First-principles data

According to SG4, trigonal NiRu$_{2}$ [No. 164] has a C13 of 136.9 GPa, a C33 of 554.0 GPa, a C44 of 122.0 GPa, a polarization-averaged intraband plasma energy of 7.390 eV, a free-carrier plasma energy in the ab plane of 7.982 eV and an unscreened plasma frequency along c of 6.035 eV.

According to HSE06, rhombohedral Fe$_{5}$W$_{3}$ [No. 155] has a C13 of 166.3 GPa, a C33 of 254.0 GPa, a C44 of 122.1 GPa, a largest atomic spin magnetic moment of 3.022 Bohr magnetons, a Poisson's ratio ν$_{H}$ in the Hill approximation of 0.332 and a longitudinal wave speed c$_{L}$ in a polycrystal of 4.736 km/s.

According to PBEsol, rhombohedral NaLuTe$_{2}$ [No. 166] has a C13 of 19.49 GPa, a C33 of 47.15 GPa, a C44 of 19.49 GPa, a Poisson's ratio ν$_{H}$ in the Hill approximation of 0.242, a longitudinal wave speed c$_{L}$ in a polycrystal of 3.099 km/s and an isotropic aggregate V$_{S}$ of 1.808 km/s.

At the PBEsol level, SrPb2Te3 [P-3m1] shows a C13 of 33.14 GPa, a C33 of 61.07 GPa, a C44 of 38.57 GPa, a Poisson's ratio ν$_{H}$ in the Hill approximation of 0.262, a longitudinal wave speed c$_{L}$ in a polycrystal of 3.205 km/s and an isotropic aggregate V$_{S}$ of 1.820 km/s.